{"compound": "Ag₆Mo₂O₇ClF₃", "space_group": "P3m1, #156", "method": "r2SCAN meta-GGA", "formation energy [eV per atom]": -1.4}
{"compound": "intermetallic CePd₆Bi", "space_group": "P4/mmm, #123", "method": "r2SCAN meta-GGA", "formation energy [eV per atom]": -0.5}
{"compound": "cesium lanthanum lutetium oxide Cs₂LaLuO₄", "space_group": "C2/m, #12", "method": "r2SCAN meta-GGA", "formation energy [eV per atom]": -2.8}
{"compound": "Cs2KAuO", "space_group": "Cmcm", "method": "r2SCAN+rVV10", "formation energy [eV per atom]": -0.8}